rhombohedral BaPt (R3̄m); r2SCAN+rVV10; barrier height for layer gliding: 0.36 meV/Å²; interlayer sliding barrier (at the harder gap if there are two): 0.36 meV/Å²
hexagonal TaS₂ (P6̄2c); vdW-DF-cx; barrier height for layer gliding: 0.19 meV/Å²; interlayer sliding barrier (at the harder gap if there are two): 0.19 meV/Å²
triclinic Co₅Te₄O₁₁Cl₄ (P1̄); r2SCAN+U+rVV10; barrier height for layer gliding: 5.10 meV/Å²
SnS2 (P21/c); rev-vdW-DF2; barrier height for layer gliding: 2.99 meV/Å²; interlayer sliding barrier (at the harder gap if there are two): 2.99 meV/Å²
Al2CCl2 (R-3m); r2SCAN+rVV10; barrier height for layer gliding: 0.86 meV/Å²; interlayer sliding barrier (at the harder gap if there are two): 0.86 meV/Å²
CdI2-type NiTe₂; r2SCAN+rVV10; barrier height for layer gliding: 7.70 meV/Å²; interlayer sliding barrier (at the harder gap if there are two): 7.70 meV/Å²
triclinic Co₃Ta₄Se₁₂ (P1̄); r2SCAN+rVV10; barrier height for layer gliding: 3.47 meV/Å²; interlayer sliding barrier (at the harder gap if there are two): 3.47 meV/Å²
ScInTe3 (Cmc21); r2SCAN+rVV10; barrier height for layer gliding: 3.64 meV/Å²
trigonal BSCl (P321); optB86b-vdW; barrier height for layer gliding: 0.10 meV/Å²; interlayer sliding barrier (at the harder gap if there are two): 0.15 meV/Å²
GeTe (Cmcm); r2SCAN+D4; barrier height for layer gliding: 5.87 meV/Å²
rhombohedral SbSiTe₃ (R3̄); r2SCAN+D4; barrier height for layer gliding: 1.31 meV/Å²; interlayer sliding barrier (at the harder gap if there are two): 1.31 meV/Å²
1T-NbS₂; r2SCAN+rVV10; barrier height for layer gliding: 2.88 meV/Å²; interlayer sliding barrier (at the harder gap if there are two): 2.88 meV/Å²
Ge5As2Te8 (P-3m1); r2SCAN+D4; barrier height for layer gliding: 2.29 meV/Å²; interlayer sliding barrier (at the harder gap if there are two): 2.29 meV/Å²